DFT results

Calculations on PaPt3 (space group P63/mmc) with r²SCAN yield a net moment of 0.00 μB/formula unit.

With r²SCAN, we obtain for NbIr2Sn2Sb (space group P3m1) a net moment per formula unit of 0.00 μB.